Co2Si3 (space group P-3m1) by DFT (r2SCAN) -> average interband ε2 from 800 to 2500 nm 18.2, mean absorption cross section per unit volume of a small sphere in water at wavelengths from 700 to 1350 nm 5.0 μm² per μm³, mean absorption cross section per unit volume of a small sphere in water at wavelengths from 400 to 700 nm 11.2 μm² per μm³
Pr2Tb3Ga4 (space group P2_1/c) by r2SCAN+rVV10 -> average interband ε2 from 800 to 2500 nm 39.9, mean absorption cross section per unit volume of a small sphere in water at wavelengths from 700 to 1350 nm 5.4 μm² per μm³, mean absorption cross section per unit volume of a small sphere in water at wavelengths from 400 to 700 nm 22.7 μm² per μm³
La3RhPd (space group P21/c) by DFT (r2SCAN) -> average interband ε2 from 800 to 2500 nm 42.4, mean absorption cross section per unit volume of a small sphere in water at wavelengths from 700 to 1350 nm 5.7 μm² per μm³, mean absorption cross section per unit volume of a small sphere in water at wavelengths from 400 to 700 nm 18.0 μm² per μm³